Calculated properties

| compound | space group | case | method | remark | result |
|---|---|---|---|---|---|
| Hf2ON2 | P1, No. 1 | native N interstitial | r2SCAN with HSE06 band edges | further charges may be stable | transition level above valence band (-1/-3) 1.65 eV; transition level below conduction band (-1/-3) 1.51 eV |
| ZnBe3Se4 | P-43m | N on Se's site | r2SCAN with HSE06 band edges | - | transition level above valence band (0/-1) 0.19 eV; transition level below conduction band (0/-1) 3.37 eV |
| monoclinic HfO2 | P21/c, No. 14 | defect pair of a Sr-for-Hf substitution and a Si-for-Hf substitution | PBE0 | the host may rearrange around Si_Hf–Sr_Hf(0) | transition level above valence band (0/-2) 2.01 eV |
| α-Al2O3 | R-3c | F on O's site next to a vacancy of Al | PBE0 | - | transition level above valence band (0/-1) 1.93 eV; transition level above valence band (-1/-2) 2.15 eV |